Computed values

formula; space group; functional; result
wurtzite-stannite Li₂CdGeS₄; -; r2SCAN; "switching energy barrier ΔE (upper limit) 162 meV atom⁻¹; upper bound on the polar well depth 162 meV atom⁻¹; excess energy of the non-polar reference phase over the polar crystal 162 meV atom⁻¹"
rhombohedral LaBiO₃; R3c; r2SCAN; "switching energy barrier ΔE (upper limit) 143 meV atom⁻¹; upper bound on the polar well depth 143 meV atom⁻¹; excess energy of the non-polar reference phase over the polar crystal 143 meV atom⁻¹"
SrCa(CO3)2; Pmc21; r2SCAN; "switching energy barrier ΔE (upper limit) 85.3 meV atom⁻¹; upper bound on the polar well depth 85.3 meV atom⁻¹; upper bound on the ideal switching field 75.9 MV/cm; excess energy of the non-polar reference phase over the polar crystal 85.3 meV atom⁻¹"
CdZnO2; P21; r2SCAN; "switching energy barrier ΔE (upper limit) 105 meV atom⁻¹; upper bound on the polar well depth 0.0 meV atom⁻¹; upper bound on the ideal switching field 60.9 MV/cm; excess energy of the non-polar reference phase over the polar crystal 0.0 meV atom⁻¹"
tetragonal gallium antimonate (GaSbO₄); I4₁md; r2SCAN; "switching energy barrier ΔE (upper limit) 363 meV atom⁻¹; upper bound on the polar well depth 233 meV atom⁻¹; upper bound on the ideal switching field 133 MV/cm; excess energy of the non-polar reference phase over the polar crystal 233 meV atom⁻¹"
rhombohedral silver gallate (AgGaO₂); R3m; r2SCAN; "switching energy barrier ΔE (upper limit) 81.2 meV atom⁻¹; upper bound on the polar well depth -81.2 meV atom⁻¹; excess energy of the non-polar reference phase over the polar crystal -81.2 meV atom⁻¹"